Simulation summary

Ag2TeF6 (P-31m) was studied in HSE06, where its min. optical phonon freq. at Γ (imag. as negative) equals -145.3 cm-1.

BeCd3O4 (I-42m) was studied in r²SCAN+D3(BJ), where its min. optical phonon freq. at Γ (imag. as negative) equals 81.13 cm-1.